| crystal | symmetry | theory | result |
|---|---|---|---|
| AlFe2 | I41/amd | r²SCAN | energy above hull 48 meV/atom; cohesive energy 4.49 eV/atom; states at Fermi level 0.47 per eV per atom; unenhanced Sommerfeld coefficient 3.33 mJ/(mol K²); density 6.16 g/cm³ |
| S3Sc2Zr | P63/mmc | r²SCAN | energy above hull 90 meV/atom; cohesive energy 5.71 eV/atom; states at Fermi level 0.38 per eV per atom; unenhanced Sommerfeld coefficient 5.34 mJ/(mol K²); density 4.33 g/cm³ |
| Ca6HfS8 | Fm-3m | r²SCAN | vibrational entropy (50 K) 27 J/(mol K); vibrational entropy (100 K) 114 J/(mol K); vibrational entropy (200 K) 292 J/(mol K); vibrational entropy (298 K) 424 J/(mol K); vibrational entropy (600 K) 674 J/(mol K); vibrational entropy (1000 K) 862 J/(mol K) |
| AlGaTi | I41/amd | r²SCAN | energy above hull 1 meV/atom; cohesive energy 4.18 eV/atom; states at Fermi level 0.29 per eV per atom; unenhanced Sommerfeld coefficient 2.07 mJ/(mol K²); density 5.20 g/cm³ |
| Mg8Mn3O11 | R-3m | r2SCAN+U | isochoric heat capacity (50 K) 22 J/(mol K); isochoric heat capacity (100 K) 121 J/(mol K); isochoric heat capacity (200 K) 323 J/(mol K); isochoric heat capacity (298 K) 422 J/(mol K); isochoric heat capacity (600 K) 513 J/(mol K); isochoric heat capacity (1000 K) 535 J/(mol K) |
| Mg7Na5Sr6 | P-3m1 | PBEsol, quasi-harmonic to first order, at constant pressure, with the electrons' part, if any | heat capacity at constant pressure at 300 K by PBEsol 463 J/(mol K) |
| CoCuNiW | F-43m | PBEsol+DMFT | electronic heat capacity coefficient γ 16.972 mJ/(mol K²) |
| ScPt9Sb2 | P4/mmm | r²SCAN | energy above hull 93 meV/atom; cohesive energy 5.49 eV/atom; states at Fermi level 0.42 per eV per atom; unenhanced Sommerfeld coefficient 11.9 mJ/(mol K²); density 17.31 g/cm³; formation energy with spin-orbit coupling -0.434 eV/atom |